At the MS1 level, ordered MgIn0.75Ga0.25 (space group P4/mmm) shows a unit-cell volume of 174.0 Å³, a number of atoms in the cell of 8 and a volume per atom of 21.74 Å³.

At the PBE+U level, Rb2CoGe2O6 (space group C2221) shows a volume of the conventional unit cell of 753.7 Å³ and a number of formula units Z of 4.

At the vdW-DF-cx level, W3Ag intermetallic (space group Cmmm) shows a volume of the unit cell of 128.6 Å³ and a number of formula units Z of 2.

At the r2SCAN+rVV10 level, PdOsAs2Se2 (space group P2_1) shows a unit-cell volume (Z = 2) of 217.3 Å³ and a volume per atom of 18.11 Å³.

According to GGA-PBEsol, the cadmium tin zinc selenide CdSnZnSe3 (space group P3m1) has a unit cell volume (Z = 1) of 133.0 Å³.

According to PBE+D3(BJ), ordered P2Se0.5S2.5 (space group Cm) has a volume of the unit cell of 381.8 Å³, a number of atoms in the cell of 20 and a volume per atom of 19.09 Å³.

According to r2SCAN+D3(BJ), the zirconium selenide ZrSe2 (space group R-3m) has a volume of the conventional unit cell (hexagonal axes, 9 atoms) of 236.1 Å³.

At the GGA-PBEsol level, PrIr3B (space group Cm) shows a unit cell volume (60 atoms) of 925.8 Å³ and a volume per atom of 15.43 Å³.